Formula, Space group, Theory, ΔE_f [eV atom⁻¹]
PaHI₂, "P6₃/mmc, No. 194", r2SCAN+rVV10, -0.96
Fr2RuBr6, Fm-3m, r2SCAN+rVV10, -1.19